## rhombohedral CsLuS₂ in R3̄m, #166
r2SCAN results
conventional cell volume (hexagonal axes, 12 atoms): 333.7 Å³

## monoclinic CsBi₄Te₆ in C2/m, #12
PBEsol results
conventional cell volume (Z = 8): 3176 Å³